DFT results

According to r²SCAN+U+rVV10, MnAuCl4 [C2/c] has a hole effective mass mh* at 17° from [100] of 2.4 m0 and a hole mass 17° off the ab-plane normal of 8.9 m0.

According to r²SCAN+rVV10, Ba4SnSb4 [P4_2/nmc] has an ab-plane hole mass of 0.47 m0 and a hole effective mass along the c axis of 2.1 m0.

At the r²SCAN+U level, MnOF [Imma] shows an a-axis hole mass mh,a of 1.2 m0 and a hole effective mass along b of 29 m0.

At the DFT (r2SCAN) level, SrZnOTe [Pnma] shows a hole effective mass along b of 0.18 m0, a hole effective mass along the c axis of 1.6 m0 and an a-axis hole mass mh,a of 2.0 m0.

According to r²SCAN+rVV10, CsRbTl2Br4 [P2/m] has a hole mass mh at 4 degrees from [101] of 1.8 m0, a hole effective mass along b of 2.0 m0 and a hole mass mh at 3 degrees from [10−1] of 2.2 m0.

At the r²SCAN+rVV10 level, C14H8N2O4 [Pc] shows a hole effective mass along b of 1.0 m0.

At the DFT (r2SCAN) level, SrCu(SO4)2 [P-1] shows an effective hole mass at 15 degrees from the direction perpendicular to the a–c plane of 6.1 m0 and a hole effective mass mh* at 15° from [100] of 26 m0.

According to r²SCAN+rVV10, Rb4Cl3F [Cmmm] has a hole effective mass along the c axis of 2.1 m0.

At the r²SCAN+rVV10 level, CsTl2F3 [Pmc21] shows a hole effective mass along the c axis of 0.61 m0, an a-axis hole mass mh,a of 2.1 m0 and a hole effective mass along b of 6.8 m0.

At the r²SCAN+rVV10 level, C6H8Cl2CuN4 [P-1] shows an a-axis hole mass mh,a of 1.0 m0.

According to DFT (r2SCAN), Na2AcTcN4 [Pmn2_1] has a hole effective mass along the c axis of 3.0 m0, an a-axis hole mass mh,a of 3.4 m0 and a hole effective mass along b of 5.4 m0.

At the r²SCAN+rVV10 level, RbEuBi [P4/nmm] shows an ab-plane hole mass of 33 m0.

At the r²SCAN+rVV10 level, KBiSn2Br8 [P2/m] shows a hole mass mh at 9 degrees from [10−1] of 0.50 m0, a hole effective mass along b of 0.67 m0 and a hole mass mh at 12 degrees from [101] of 0.96 m0.

At the DFT (r2SCAN) level, Sr3Pd2O6 [C2/c] shows a hole mass mh at 2 degrees from [101] of 4.0 m0, a hole mass mh at 21 degrees from [10−1] of 14 m0 and a hole effective mass along b of 15 m0.

At the r²SCAN+rVV10 level, Rb3Pm2TmTe6 [C2/m] shows an a-axis hole mass mh,a of 0.38 m0, a hole effective mass along b of 0.39 m0 and a hole effective mass perpendicular to the ab plane of 2.5 m0.

According to DFT (r2SCAN), Gd3ScO6 [Cmc2_1] has a hole effective mass along the c axis of 1.3 m0, a hole effective mass along b of 8.2 m0 and an a-axis hole mass mh,a of 8.9 m0.

According to r²SCAN+rVV10, ZrSnS3 [P2_1/m] has a hole effective mass mh* at 10° from [100] of 0.20 m0, a hole mass 10° off the ab-plane normal of 1.0 m0 and a hole effective mass along b of 1.2 m0.

At the DFT (r2SCAN) level, CuPSe3 [P4_2/mnm] shows an ab-plane hole mass of 1.1 m0 and a hole effective mass along the c axis of 6.2 m0.

At the r²SCAN+rVV10 level, Rb2NaInBr6 [I4/m] shows an ab-plane hole mass of 3.9 m0 and a hole effective mass along the c axis of 1.4 m0.

According to r²SCAN+rVV10, Fr4USe4 [I-42m] has an ab-plane hole mass of 19 m0.

According to r²SCAN+rVV10, C12H10CuN2O6 [Cc] has a hole effective mass along b of 1.3 m0 and an a-axis hole mass mh,a of 1.8 m0.

At the r²SCAN+rVV10 level, C2H6BiN9OS [P-1] shows a hole mass mh at 7 degrees from [1−10] of 1.8 m0, a hole mass mh at 18 degrees from [110] of 5.0 m0 and a hole mass 16° off the ab-plane normal of 8.2 m0.

At the DFT (r2SCAN) level, Ag2Hf3OF12 [R-3m] shows an ab-plane hole mass of 19 m0.

According to r²SCAN+rVV10, C2H8CaN8O6 [C2/c] has a hole effective mass along b of 6.4 m0, a hole effective mass at 5° from the normal to the bc plane of 8.6 m0 and a hole effective mass mh* at 5° from [001] of 25 m0.

According to r²SCAN+rVV10, C14H18O3 [P2_1] has a hole effective mass mh* at 9° from [001] of 8.9 m0, a hole effective mass along b of 12 m0 and a hole effective mass at 9° from the normal to the bc plane of 26 m0.

According to DFT (r2SCAN), ScPuO4 [R-3m] has an ab-plane hole mass of 2.8 m0 and a hole effective mass along the c axis of 1.8 m0.

According to r²SCAN+rVV10, RbMnSb [P4/nmm] has an ab-plane hole mass of 0.56 m0.

At the DFT (r2SCAN) level, Ru2O5 [C2/m] shows a hole effective mass mh* at 7° from [100] of 0.97 m0, a hole effective mass along b of 1.5 m0 and a hole mass 7° off the ab-plane normal of 3.1 m0.

According to DFT (r2SCAN), CaCu2GeS4 [I-42m] has an ab-plane hole mass of 1.2 m0 and a hole effective mass along the c axis of 0.82 m0.

According to DFT (r2SCAN), Ca4ZnO5 [I4] has an ab-plane hole mass of 8.4 m0 and a hole effective mass along the c axis of 1.2 m0.

At the DFT (r2SCAN) level, Ag2MnGeS4 [I-4] shows an ab-plane hole mass of 2.4 m0 and a hole effective mass along the c axis of 4.9 m0.

According to DFT (r2SCAN), AcCuOsO6 [P1] has a hole effective mass mh* at 19° from [010] of 6.2 m0 and a hole mass 20° off the ab-plane normal of 9.6 m0.